formula, symmetry, theory, mean AM spin splitting at the HSE06 level [eV]
Cs2Mn2InAsF6, C2221, hybrid DFT (HSE06), 0.129